Ru8Ag (I4/mmm)
functional: GGA-PBEsol
remark: without LO-TO splitting
highest-frequency Γ mode without LO–TO splitting: 266 1/cm

In2ZrF6 (P-3m1)
functional: LDA
remark: without LO-TO splitting
highest-frequency Γ mode without LO–TO splitting: 574 1/cm